Computed values

formula  space group  case  theory  result
Rb2Zn10P3I13  Cm  temperature: 300  r²SCAN+rVV10  highest principal lattice thermal conductivity (LTC) at 300 K from an r2SCAN phonon BTE calculation 0.29 W/m·K; isotopically pure average lattice thermal conductivity at 300 K (r2SCAN, BTE) 0.26 W/m·K; r2SCAN BTE 4ph share of heat-carrying phonon scattering at T = 300 K 24 %; phonon mean free path at which the normalized cumulative κ_L reaches 0.5 (BTE with r2SCAN, T = 300 K) 5.1 nm
marcasite-type osmium diphosphide  -  temperature: 300, grain: 50  r²SCAN  highest principal lattice thermal conductivity (LTC) at 300 K from an r2SCAN phonon BTE calculation 40.39 W/m·K; smallest eigenvalue of the κ_L tensor at 300 K (r2SCAN-BTE) 37.72 W/m·K; κ_ph anisotropy ratio (max/min, 300 K, r2SCAN-BTE) 1.07; isotopically pure average lattice thermal conductivity at 300 K (r2SCAN, BTE) 39.80 W/m·K; average phonon broadening relative to mode frequency at 300 K from the BTE with the r2SCAN functional 0.5 %; off-diagonal share of the lattice thermal conductivity at 300 K from r2SCAN Boltzmann transport 0.0 %
N3PTi  Cc, monoclinic  temperature: 300  r²SCAN  highest principal lattice thermal conductivity (LTC) at 300 K from an r2SCAN phonon BTE calculation 52.67 W/m·K; isotopically pure average lattice thermal conductivity at 300 K (r2SCAN, BTE) 39.88 W/m·K; r2SCAN BTE 4ph share of heat-carrying phonon scattering at T = 300 K 3 %; phonon mean free path at which the normalized cumulative κ_L reaches 0.5 (BTE with r2SCAN, T = 300 K) 197.4 nm
spinel MgO4Rh2  -  -  r²SCAN  highest principal lattice thermal conductivity (LTC) at 300 K from an r2SCAN phonon BTE calculation 55.59 W/m·K; phonon mean free path at which the normalized cumulative κ_L reaches 0.5 (BTE with r2SCAN, T = 300 K) 206.9 nm; isotopically pure average lattice thermal conductivity at 300 K (r2SCAN, BTE) 56.20 W/m·K; r2SCAN BTE 4ph share of heat-carrying phonon scattering at T = 300 K 3 %
Ga4Ge3O12  C2/m  temperature: 300  r²SCAN  highest principal lattice thermal conductivity (LTC) at 300 K from an r2SCAN phonon BTE calculation 25.72 W/m·K; lattice thermal conductivity along the least conductive direction at 300 K (r2SCAN) 10.00 W/m·K; κ_ph anisotropy (most conductive over least conductive direction) at T = 300 K in r2SCAN 2.6; isotopically pure average lattice thermal conductivity at 300 K (r2SCAN, BTE) 16.35 W/m·K; mean phonon Γ/ω (r2SCAN, 300 K) 1.2 %; off-diagonal share of the lattice thermal conductivity at 300 K from r2SCAN Boltzmann transport 3 %
AcBO3  P21/m, monoclinic  temperature: 300  r²SCAN  highest principal lattice thermal conductivity (LTC) at 300 K from an r2SCAN phonon BTE calculation 4.17 W/m·K; smallest eigenvalue of the κ_L tensor at 300 K (r2SCAN-BTE) 2.52 W/m·K; κ_ph anisotropy ratio (max/min, 300 K, r2SCAN-BTE) 1.66; isotopically pure average lattice thermal conductivity at 300 K (r2SCAN, BTE) 3.40 W/m·K; mean phonon Γ/ω (r2SCAN, 300 K) 3.8 %; phonon mean free path at which the normalized cumulative κ_L reaches 0.5 (BTE with r2SCAN, T = 300 K) 23.5 nm
BaCaNb4O8  P21/m  temperature: 300  r²SCAN  highest principal lattice thermal conductivity (LTC) at 300 K from an r2SCAN phonon BTE calculation 24.49 W/m·K; isotopically pure average lattice thermal conductivity at 300 K (r2SCAN, BTE) 17.68 W/m·K; r2SCAN BTE 4ph share of heat-carrying phonon scattering at T = 300 K 3 %; phonon mean free path at which the normalized cumulative κ_L reaches 0.5 (BTE with r2SCAN, T = 300 K) 35.4 nm
K2Mg(CO3)2  R-3m  temperature: 300  r²SCAN  highest principal lattice thermal conductivity (LTC) at 300 K from an r2SCAN phonon BTE calculation 3.08 W/m·K; isotopically pure average lattice thermal conductivity at 300 K (r2SCAN, BTE) 2.63 W/m·K; r2SCAN BTE 4ph share of heat-carrying phonon scattering at T = 300 K 38 %; phonon mean free path at which the normalized cumulative κ_L reaches 0.5 (BTE with r2SCAN, T = 300 K) 7.6 nm